Simulation summary

formula & symmetry & case & functional & remark & result \\
\hline
PbCdSnSe3 & P3m1 & - & DFT-HSE06 & - & Θ$_D$ (elastic) 191.7 K \\
CuScTi & P4/nmm & - & DFT-r2SCAN & - & Sc 3d PDOS at E$_F$ (states/eV/Sc atom) 1.57; Ti 3d PDOS at E$_F$ (states/eV/Ti atom) 1.01; Cu 3d PDOS at E$_F$ (states/eV/Cu atom) 0.15 \\
GeNb$_2$ & I4/mmm & - & DFT-r2SCAN & - & average volume per atom 17.2 Å³/atom \\
(21-30) TeW surface & P6$_3$/m & - & r2SCAN+rVV10 & - & electron work function 5.02 eV \\
Ga$_3$Ge$_2$O$_{14}$Sr$_3$Ta & P321 & - & DFT-r2SCAN & signs depend on the cell's orientation & piezoelectric constant e$_{11}$ -0.36 C m⁻²; piezoelectric constant e$_{14}$ 0.04 C m⁻² \\
In$_3$Mg$_2$Sn$_4$ & C2/m & - & DFT-r2SCAN & - & 450 nm reflectance 76 %; 550 nm reflectance 75 %; 633 nm reflectance 74 %; 650 nm reflectance 74 % \\
Ca$_2$O$_6$PuRu & P2$_1$/c & - & r2SCAN+U & - & size of the spin moment per plutonium atom with spin-orbit interaction included 3.31 μ_B; size of the spin moment per ruthenium atom with spin-orbit interaction included 1.11 μ_B; net spin magnetic moment including spin–orbit interaction 1.86 μB per formula unit \\
ABW-type LiZnAsO$_4$·H$_2$O & - & - & DFT-r2SCAN & - & average on-site IFC (Li) 81 N/m; average on-site IFC (Zn) 191 N/m; average on-site IFC (H) 281 N/m; average on-site IFC (As) 812 N/m; average on-site IFC (O) 337 N/m \\
BiCuMgS$_3$ & P2$_1$/m & - & DFT-r2SCAN & - & E(VB) − E(VB−1) 0.35 eV \\
HoNbO4 & C2/c & at 600 K & DFT-r2SCAN & - & κ$_{ph}$ ∥ a 3.0 W m-1 K-1; κ$_{lat}$ (b axis) 2.4 W m-1 K-1; κ$_L$ along c 3.0 W m-1 K-1 \\
AgInZn & F-43m & - & PET-OMAD-S (machine-learned potential) & - & lowest zone-centre optic mode frequency (negative when imaginary) 108.2 1/cm \\
PuRb$_4$Se$_8$Y$_3$ & R-3m & - & r2SCAN+rVV10 & - & energy above the convex hull 0.0 meV/atom; cohesive energy 4.59 eV atom⁻¹; calculated density 5.04 g cm⁻³; ΔH$_f$ (incl. SOC) -1.981 eV atom⁻¹ \\
C$_4$H$_5$N$_5$O$_2$ & P2$_1$/c & - & r2SCAN+rVV10 & - & electron m* at 3° relative to the c axis 4.2 m_0; effective mass of electrons at an angle of 3° to the normal of the (100) plane 9.5 m_0; electron m* (∥ b) 17 m_0 \\
Ta(110) deposited on Sc$_2$Te$_3$(001) & - & - & r2SCAN+rVV10 & this method failed a lab check: work of separation & work of interfacial separation 1.75 J m⁻² \\
Ca2Al2O5 & Ima2 & - & DFT-r2SCAN & - & mean Bader atomic volume of calcium 11.1 Å^3; mean Bader atomic volume of aluminum 3.4 Å^3; mean Bader atomic volume of oxygen 14.5 Å^3 \\
(0001) MgSb$_4$Te$_7$ surface & P-3m1 & outermost layer Te, subsurface Sb, Te and Mg and, on the other side, outermost layer Te, subsurface Sb, Te and Sb & r2SCAN+rVV10 & - & mean specific surface energy 0.16 J m⁻²; cleavage energy E$_{cl}$ 20.4 meV/Å^2; half the trace of the mean surface stress tensor (tensile positive) 0.2 N/m \\
C$_3$Nb$_4$S & P6$_3$/mmc & - & DFT-r2SCAN & - & color coordinate L* 84; CIE 1976 a* coordinate -5; b* value 10; CIELAB chroma C* 11 \\
BaSc$_2$Te$_4$ & Pnma & fluorine substitutional on tellurium, 4c position, (x, y, z) = (0.09, 0.25, 0.57), growth chemical potentials minimizing the defect's E$_{form}$ & r2SCAN+rVV10 with HSE06 band edges & - & energy of formation for net charge +1 with the electron chemical potential at the VBM 0.44 eV; energy of formation for net charge 0 with the electron chemical potential at the VBM 1.46 eV \\
Ti3NbMn8 & P3m1 & - & DFT-r2SCAN & - & net magnetization 0.00 μB per atom \\
(010) BeCdTe$_2$ surface & Pna2$_1$ & - & r2SCAN+rVV10 & - & surface ionization potential (IP) 5.53 eV \\
TiCo2Ge & Pm-3m & - & DFT-PBEsol & - & ΔE vs. Fm-3m order 164.6 meV/atom; Poisson's ratio (Voigt–Reuss–Hill average) 0.392 \\
LaZn3As3 & Pnma & Al on Zn's site, site 4c at 0.05 0.25 0.77 & DFT-HSE06 & further charges may be stable & trap level E$_t$ − E$_v$ (+/0) 0.44 eV; trap depth E$_c$ − E$_t$ (+/0) 0.00 eV \\
CoGaCr2O6 & R3 & - & r2SCAN+U & - & net magnetization 0.60 μB per atom \\
Sc3In2N5 & P-3m1 & - & DFT-r2SCAN & - & average volume per atom 11.9 Å³/atom \\
SrCaPd2P2 & Pmm2 & - & vdW-DF2 & doubtful: the cell and its end members may not have kept one structure & mixing enthalpy with respect to Pmc21 CaPdP and Pmc21 SrPdP 13.18 meV/atom \\
RuCo2NiGe2 & P3m1 & - & PBEsol+DMFT & - & maximum PM-phase persistent d-shell moment 0.297 μ_B; maximum short-time (τ = 0) d-shell moment 1.433 μ_B; QP mass enhancement 1.626 \\
PuRh$_2$Si$_2$ & I4/mmm & - & DFT-r2SCAN & - & average volume per atom 16.6 Å³/atom \\
Ag6ZnIn & P4/mmm & - & DFT-r2SCAN & - & average volume per atom 17.4 Å³/atom \\
BaTe2O6 & Cmcm & - & DFT-r2SCAN & - & 0 K compliance matrix element S$_{11}$ 6.01 1/TPa; 0 K compliance matrix element S$_{22}$ 10.9 1/TPa; 0 K compliance matrix element S$_{33}$ 4.98 1/TPa; 0 K compliance matrix element S$_{12}$ -1.24 1/TPa; 0 K compliance matrix element S$_{13}$ -1.85 1/TPa; 0 K compliance matrix element S$_{23}$ -1.21 1/TPa \\
FeGeNi$_2$O$_6$ & P1 & - & r2SCAN+U & without LO-TO splitting & ω$_{max}$(Γ) 707 1/cm \\
(11-20) AlCo$_2$Si$_2$ surface & P-3m1 & non-spin-polarized & DFT-r2SCAN & - & specific surface energy 1.82 J m⁻² \\
monoclinic O$_7$P$_2$Si & P2$_1$/c & for T = 300 K & DFT-r2SCAN & - & 50% quantile of the κ$_L$-weighted phonon frequency distribution for a 100 nm grain size 145 1/cm; 90% quantile of the κ$_L$-weighted phonon frequency distribution for a 100 nm grain size 392 1/cm \\